Calculated properties

crystal	space group	system	experiment	functional	result
ScB3C	Cmmm	-	-	r2SCAN	ρ 3.01 g/cc; signed distance to the hull of all other phases (positive above) 184 meV per atom; E_coh 6.43 eV per atom; electronic density of states at the Fermi level N(EF) 0.21 per eV per atom
BiSF	#19	-	-	r2SCAN+rVV10	ρ 7.52 g/cc; E_coh 3.55 eV per atom
GaMoO(AsO4)2	#103	-	-	r2SCAN+U	ρ 4.21 g/cc
antiperovskite Dy3InN	-	-	-	r2SCAN	ρ 9.30 g/cc; electronic density of states at the Fermi level N(EF) 0.37 per eV per atom
Li2MgFeH6	#164	-	-	r2SCAN	ρ 1.77 g/cc; signed distance to the hull of all other phases (positive above) 58 meV per atom; E_coh 2.66 eV per atom
Tb2Ni2Al	#71	-	-	r2SCAN	ρ 8.25 g/cc; signed distance to the hull of all other phases (positive above) -9 meV per atom; electronic density of states at the Fermi level N(EF) 0.57 per eV per atom
Al4As3N	#215	-	-	PBEsol	ρ 3.800 g/cc; mean NN distance 2.162 Å; lattice parameter along the a axis 5.331 Å; average distance between As and its 4 nearest neighbours 2.427 Å; average distance between N and its 4 nearest neighbours 2.004 Å
Ba2Po5Te	#123	-	-	r2SCAN	ρ 7.18 g/cc; signed distance to the hull of all other phases (positive above) 167 meV per atom; E_coh 3.00 eV per atom; electronic density of states at the Fermi level N(EF) 0.34 per eV per atom
Ni3S2	#154	-	Ni3S2 (R32): cohesive energy 4.3 eV per atom; Ni3S2 (heazlewoodite, R32): density 5.87 g/cm³ (calculated from X-ray cell)	r2SCAN	ρ 6.13 g/cc; signed distance to the hull of all other phases (positive above) 133 meV per atom; E_coh 4.27 eV per atom; electronic density of states at the Fermi level N(EF) 0.54 per eV per atom
LuAsOBr	#164	-	-	r2SCAN+rVV10	ρ 6.68 g/cc; signed distance to the hull of all other phases (positive above) 14 meV per atom; E_coh 5.38 eV per atom
BeB2N2	#156	-	-	r2SCAN	ρ 3.01 g/cc; E_coh 5.81 eV per atom
MnCuP	#189	-	-	PBE	ρ 6.44 g/cc; signed distance to the hull of all other phases (positive above) 224 meV per atom; E_coh 3.83 eV per atom; electronic density of states at the Fermi level N(EF) 0.41 per eV per atom
Sr4MnO5	#47	-	-	r2SCAN	ρ 5.14 g/cc; signed distance to the hull of all other phases (positive above) 17 meV per atom; E_coh 5.23 eV per atom; electronic density of states at the Fermi level N(EF) 0.07 per eV per atom
CsPaO3	Pm-3m	-	-	r2SCAN	ρ 7.87 g/cc; signed distance to the hull of all other phases (positive above) -133 meV per atom; E_coh 6.41 eV per atom
WIr2	Immm	-	-	r2SCAN	ρ 21.43 g/cc; E_coh 7.64 eV per atom; electronic density of states at the Fermi level N(EF) 0.704 per eV per atom
NaPd4InSi	#123	-	-	PBEsol	ρ 8.79 g/cc; electronic density of states at the Fermi level N(EF) 0.23 per eV per atom
ZrGeP	#129	-	-	r2SCAN	ρ 6.00 g/cc; E_coh 5.17 eV per atom; electronic density of states at the Fermi level N(EF) 0.30 per eV per atom
V3BrCl5	P31m	-	-	r2SCAN	ρ 3.24 g/cc; signed distance to the hull of all other phases (positive above) 3 meV per atom; E_coh 4.07 eV per atom
CaI3(SCN)	Pmn21	-	-	r2SCAN+rVV10	ρ 3.78 g/cc; signed distance to the hull of all other phases (positive above) 191 meV per atom; E_coh 3.77 eV per atom
Pd5Pb4	#164	-	-	r2SCAN+rVV10	ρ 12.10 g/cc; E_coh 4.02 eV per atom; electronic density of states at the Fermi level N(EF) 0.463 per eV per atom
GdPd2In	#225	-	-	PBE	ρ 10.02 g/cc; signed distance to the hull of all other phases (positive above) 20 meV per atom; E_coh 4.13 eV per atom; electronic density of states at the Fermi level N(EF) 0.57 per eV per atom
LiOH·3H2O	Pm	-	-	r2SCAN+D4	ρ 1.66 g/cc
LaRhSn	#12	-	-	r2SCAN	ρ 8.16 g/cc; E_coh 5.15 eV per atom; electronic density of states at the Fermi level N(EF) 0.33 per eV per atom
Ca2P2Se6	#148	-	-	r2SCAN+rVV10	ρ 3.82 g/cc; signed distance to the hull of all other phases (positive above) 48 meV per atom; E_coh 3.79 eV per atom
Ti2RePd	Fm-3m	-	-	PBE	ρ 10.46 g/cc; signed distance to the hull of all other phases (positive above) -13 meV per atom; E_coh 6.00 eV per atom; electronic density of states at the Fermi level N(EF) 0.97 per eV per atom
SrPd5Si3	#63	-	-	LDA	ρ 7.83 g/cc; electronic density of states at the Fermi level N(EF) 0.37 per eV per atom
Li3CoO2(O2)2	R-3m	-	-	r2SCAN+U	ρ 3.49 g/cc; signed distance to the hull of all other phases (positive above) 18 meV per atom; electronic density of states at the Fermi level N(EF) 0.14 per eV per atom
V3CrAl2C2	#156	no spin	-	r2SCAN	ρ 5.07 g/cc; E_coh 5.45 eV per atom; electronic density of states at the Fermi level N(EF) 0.59 per eV per atom
ordered Zr0.5Ti0.5	#164	2 + 2 superlattice	-	PBEsol	ρ 5.906 g/cc; mean NN distance 2.905 Å; lattice parameter along the a axis 3.037 Å; length of lattice vector c 9.790 Å; average distance between Zr and its 12 nearest neighbours 3.079 Å; average distance between Ti and its 12 nearest neighbours 2.971 Å
Ba4AlSi3	#12	-	-	r2SCAN	ρ 4.12 g/cc; E_coh 3.67 eV per atom; electronic density of states at the Fermi level N(EF) 0.405 per eV per atom
LiSc4Mg5	P4/mmm	-	-	PBE	ρ 2.25 g/cc; signed distance to the hull of all other phases (positive above) 4 meV per atom; E_coh 2.60 eV per atom; electronic density of states at the Fermi level N(EF) 1.02 per eV per atom
Cs2Ru3Rh3As5	Imm2	-	-	r2SCAN+rVV10	ρ 7.39 g/cc; signed distance to the hull of all other phases (positive above) 89 meV per atom; E_coh 4.69 eV per atom; electronic density of states at the Fermi level N(EF) 0.46 per eV per atom